Calculated properties

Sr2Rh3CuBi4 (P-4m2); r2SCAN+rVV10; states at Fermi level with spin-orbit coupling: 0.62 per eV per atom
TlCdRhBr6 (P312, no. 149); r²SCAN; lowest optical phonon at the zone centre (negative if imaginary): 21.72 cm⁻¹
NiAgCu5(11-20) surface (R3m, no. 160), 6.5 Å film; GGA-PBEsol; surface energy: 1.70 J/m2
NaYRuH6 (F-43m, no. 216), at 300 K; r²SCAN; isochoric heat capacity: 2.11 MJ/(m³ K)